With PET-MAD-S 1.6 (machine-learned potential), we obtain for tetragonal WVC (I-4m2) a lowest zone-centre optic mode frequency (negative when imaginary) of 122.7 1/cm.
Calculations on trigonal Zn₂MgSe₂Te (P3m1) (cell parameters taken from CdZn₂Se₂Te) with PBE+D3(BJ) yield a calculated band gap of 0.8 eV.